First-principles data

Calculations on (N2O)(PF5)7 [P3m1] with a learned potential, harmonic, on a structure that the potential relaxed and DFT didn't yield an edge ratio ν_high/ν_low of the lowest-lying vibrational band gap predicted by an ML potential (1 for a gapless spectrum) of 1.9, a MLIP zero-point energy E_ZPE of 82.9 meV/atom and a vibrational entropy at 298 K from a machine-learning potential of 1161 J/(mol K).
With PET-OMat, harmonic, on a structure that the potential relaxed and DFT didn't, we obtain for the Ba-Sc-Sn compound BaSc2Sn3 [C2/m] an edge ratio ν_high/ν_low of the lowest-lying vibrational band gap predicted by an ML potential (1 for a gapless spectrum) of 1.03, a MLIP zero-point energy E_ZPE of 21.8 meV/atom and a vibrational entropy at 298 K from a machine-learning potential of 258.0 J/(mol K).